- α-Mg₄B₂S₆O₂₅: DFT-r2SCAN hole effective mass m_h* in the (001) plane 14 m_0
- Mg5Pt6Al (Immm): DFT-PBEsol heat of formation -0.88 eV per atom